Computed values

VNi4P16 (C2/c), (001) surface, ending in P over P and P; r2SCAN; work function: 5.02 eV
BiSb₃O₉ (P2₁/m), Ni atom occupying a Sb lattice site (Ni_Sb), Wyckoff position 4f (0.47, 0.01, 0.7), chemical potentials set by the host's decomposition products; r2SCAN with HSE06 band edges; formation energy with Fermi level at valence band top (charge +2): 3.63 eV; formation energy with Fermi level at valence band top (charge 0): 4.65 eV; formation energy with Fermi level at valence band top (charge -1): 5.99 eV; formation energy with Fermi level at valence band top (charge -2): 7.43 eV; formation energy with Fermi level at valence band top (charge -3): 9.96 eV
Ba2CrO4 (P21/c); r2SCAN+U and HSE06; highest polar longitudinal frequency: 815 cm-1
Y2Fe2C3 (C2/m); r2SCAN; bulk modulus: 127 GPa